First-principles data

| Formula | Symmetry | Case | Functional | Result |
|---|---|---|---|---|
| Hf₂InB (hafnium indium boride) | R3̄m | - | DFT-r2SCAN | N(EF) with SOC 0.43 per eV per atom |
| Ru(0001)/GaTe(201̄) junction | - | - | r2SCAN+rVV10 | minimum distance across the interface d_min 2.53 Å; interface dipole potential step ΔV 0.88 eV |
| Pt₂HfSi (platinum hafnium silicide) | Cmcm | (001) facet, terminated by HfSi over Pt | DFT-r2SCAN | electron work function 4.18 eV |
| Ca₃Fe₂N₄ (calcium iron nitride) | Imm2 | at T = 600 K | DFT-r2SCAN | lattice contribution to the thermal conductivity 1.9 W/(m·K); κ_lat without phonon-isotope scattering 1.9 W/(m·K); lattice thermal conductivity of a polycrystal with 100 nm grains 1.6 W/(m·K); lattice component of thermal diffusivity 0.79 mm²/s; CV/V 2.37 MJ/(m³ K); heat-capacity-weighted anharmonic phonon linewidth as a percentage of frequency 6.0 |